When AuEu6Pt2 (space group #162) is calculated with GGA-PBEsol, the cell volume (9 atoms) is 297.3 Å³ and the volume per atom is 33.04 Å³.
When costibite (cobalt antimony sulfide) is calculated with r2SCAN+rVV10, the volume of the unit cell (6 atoms) is 101.0 Å³.
When MgLa2NbO6 (space group R-3) is calculated with PET-OMat-S (machine-learned potential), the volume of the conventional unit cell (hexagonal axes, 30 atoms) is 391.2 Å³ and the volume per atom is 13.04 Å³.
When Nb5Au (space group Cmmm) is calculated with GGA-PBEsol, the volume of the conventional unit cell is 208.0 Å³ and the number of formula units Z is 2.
When Cs2SSe4Ta2Te (space group #1) is calculated with r2SCAN0, the conventional cell volume is 322.6 Å³, the number of formula units Z is 1 and the volume per atom is 32.26 Å³.
When GaBi (gallium bismuthide) (space group #225) is calculated with HISS, the cell volume (8 atoms) is 205.7 Å³ and the volume per atom is 25.71 Å³.
We ran r2SCAN meta-GGA on Ca2MgSi2O7 (dicalcium magnesium disilicate) (space group #113) and found that its cell volume is 304.8 Å³ and its number of formula units Z is 2.
We ran r2SCAN meta-GGA on GaNbO3 (space group #7) and found that its unit cell volume (Z = 16) is 1051 Å³.
When K2CdO2 (space group Pbcn) is calculated with r2SCAN+D3(BJ)-ATM, the cell volume V is 375.8 Å³ and the number of formula units Z is 4.
We ran TM on SnSe (tin monoselenide) (space group #186) and found that its conventional cell volume (4 atoms) is 132.6 Å³.
We ran MACE-MPA-0 (machine-learned potential) on HfO6Sn2Ti (space group #225) and found that its unit cell volume is 527.8 Å³ and its number of formula units Z is 4.
When HgPb3SnTe5 (space group #160) is calculated with OFR2, the unit-cell volume (hexagonal axes) is 953.8 Å³, the number of atoms in the cell is 30 and the volume per atom is 31.79 Å³.
We ran r2SCAN+rVV10 on BaSrCu2Sb2 (space group P-3m1) and found that its cell volume is 162.8 Å³, its number of formula units Z is 1 and its volume per atom is 27.14 Å³.
When As2Ga2InSb (space group #44) is calculated with r2SCAN meta-GGA, the volume of the unit cell (Z = 2) is 318.3 Å³.
We ran r2SCAN meta-GGA on MgO2Zn (space group #123) and found that its unit cell volume (4 atoms) is 38.09 Å³.
When CuAlS2 (space group P3m1) is calculated with HSE06 hybrid DFT, the unit cell volume is 66.36 Å³, the number of formula units Z is 1 and the volume per atom is 16.59 Å³.